Computed values

SnCd3Cu2Pd2 (R-3m)
functional: r2SCAN+rVV10
unit cell volume (hexagonal axes): 391.2 Å³
number of atoms in the cell: 24

GaIn2PtZr4 (P4mm)
functional: PET-MAD-S 1.6 (machine-learned potential)
volume of the unit cell (8 atoms): 161.7 Å³
volume per atom: 20.21 Å³

Na2AgBiSb2 (P-4m2)
functional: RPBE
unit-cell volume: 187.2 Å³
number of atoms in the cell: 6
volume per atom: 31.19 Å³

LiSbSe2 (Pmmn)
functional: revTPSS
volume of the conventional unit cell (8 atoms): 182.3 Å³

ordered Cd0.5Hg0.5Se (P3m1)
functional: GGA-PBEsol
cell volume V (16 atoms): 457.8 Å³

Pd4Y3Ge4 (Immm)
functional: r²SCAN
unit cell volume: 425.9 Å³
number of atoms in the cell: 22

Cr3CoAl4 (P4/mmm)
functional: GGA-PBEsol
cell volume V (Z = 1): 103.6 Å³

InCsSe2 (I4/mcm)
functional: GGA-PBEsol
unit cell volume (Z = 4): 518.1 Å³

Pd7Mn (R-3m)
functional: GGA-PBEsol
unit-cell volume (hexagonal axes, Z = 3): 346.9 Å³

IrNi8 (I4/mmm)
functional: r²SCAN
volume of the unit cell (Z = 2): 198.7 Å³

VBa2O3 (C2/m)
functional: PET-OMat-S (machine-learned potential)
volume of the conventional unit cell (12 atoms): 208.3 Å³

TaAs (I41md)
functional: r²SCAN
conventional cell volume (8 atoms): 138.7 Å³

Pb5SnS6 (P2/m)
functional: r²SCAN
unit cell volume (Z = 1): 315.8 Å³

GaPt6Dy2 (C2/m)
functional: r²SCAN
unit cell volume: 323.5 Å³
number of atoms in the cell: 18
volume per atom: 17.97 Å³

CdPb2I6 (C2/m)
functional: rVV10
unit cell volume: 739.3 Å³
number of atoms in the cell: 18
volume per atom: 41.07 Å³

Pb3SrO4 (P-62c)
functional: r²SCAN
unit cell volume: 315.2 Å³
number of atoms in the cell: 16

Sc2AgGa2 (C2/m)
functional: r²SCAN
volume of the conventional unit cell (20 atoms): 383.6 Å³

Mg2InPO2 (I4/mmm)
functional: GGA-PBEsol
volume of the unit cell (Z = 2): 172.9 Å³

PbZrO3 (P4mm)
functional: GGA-PBE
unit cell volume (Z = 1): 74.87 Å³

NiZrSi2 (Cmcm)
functional: r²SCAN
cell volume (16 atoms): 232.4 Å³

GaPdTa6 (Pm-3)
functional: r²SCAN
unit cell volume (8 atoms): 138.1 Å³

Zn2BeTe3 (Cmc21)
functional: PET-OMat-S+D3(BJ) (machine-learned potential)
unit-cell volume: 620.5 Å³
number of formula units Z: 4

Ni2NpSi2 (I4/mmm)
functional: OFR2
remark: not the ground state
cell volume V: 145.6 Å³
number of formula units Z: 2
volume per atom: 14.56 Å³

Rb2K3AgO2Te (Pmm2)
functional: r²SCAN
volume of the unit cell (Z = 1): 284.6 Å³

AlScN2 (R-3m)
functional: r²SCAN
conventional cell volume (hexagonal axes): 118.2 Å³
number of formula units Z: 3

Ta2ZrHfO8 (P-4m2)
functional: MACE-MPA-0 (machine-learned potential)
unit-cell volume (12 atoms): 132.7 Å³

PdNi (P-6m2)
functional: MACE-MPA-0 (machine-learned potential)
conventional cell volume: 26.73 Å³
number of formula units Z: 1

strontium-intercalated graphite (SrC6)
functional: r²SCAN
conventional cell volume (Z = 2): 159.0 Å³
volume per atom: 11.36 Å³

Sn2Ag3CuS4Se2 (P1)
functional: GGA-PBEsol
cell volume V (12 atoms): 282.3 Å³

GaCuGe (F-43m)
functional: rSCAN
unit cell volume: 194.7 Å³
number of atoms in the cell: 12
volume per atom: 16.23 Å³

PtAl4Si (R-3m)
functional: GGA-PBEsol
conventional cell volume (hexagonal axes): 314.1 Å³
number of formula units Z: 3

HfB (Cmcm)
functional: r²SCAN
volume of the conventional unit cell: 103.3 Å³
number of atoms in the cell: 8